r²SCAN+rVV10 gives barium oxide (Ba8O7) (space group Fm-3m) (remark: the magnetic order is undecided) a magnetic moment of 1.08 μB/formula unit.
r²SCAN predicts that Ra3Pr4O9 (space group R3) (remark: 4f moments left out) has a total spin moment of 0.00 μB/formula unit.